Computed values

[optPBE-vdW] Pd7Au2 (space group C2/m): volume of the unit cell (Z = 2) = 289.4 Å³
[PBEsol] Sc6Sn2N (space group Fm-3m): volume of the unit cell (36 atoms) = 701.6 Å³
[HSE06] NaLa2TlSe2S2 (space group P2/m): volume of the unit cell = 236.8 Å³, number of atoms in the cell = 8
[revTPSS] orthorhombic BaZn2As2: volume of the unit cell (20 atoms) = 453.2 Å³
[r2SCAN] Li2BaW2O8 (space group P-3): volume of the unit cell = 225.8 Å³, number of formula units Z = 1
[r2SCAN] RbKC2 (space group Pnma): volume of the unit cell = 405.4 Å³, number of formula units Z = 4, volume per atom = 25.34 Å³
[r2SCAN+U] BiCrO3 (space group R3c): volume of the unit cell (hexagonal axes) = 358.8 Å³, number of atoms in the cell = 30
[PBE] δ-TaN (space group Fm-3m): volume of the unit cell (8 atoms) = 86.22 Å³, volume per atom = 10.78 Å³
[r2SCAN] Zr2V3Al (space group P63/mmc): volume of the unit cell = 210.5 Å³, number of atoms in the cell = 12
[PBE] Eu9MgB20O41S2 (space group P63/m): volume of the unit cell = 1524 Å³, number of formula units Z = 2
[PET-OMAD-S (machine-learned potential)] ordered In0.5Al0.5S (space group C2/m): volume of the unit cell (16 atoms) = 395.9 Å³
[PET-MAD-S 1.6 (machine-learned potential)] SnGe2Se3 (space group P-3m1): volume of the unit cell (Z = 1) = 144.2 Å³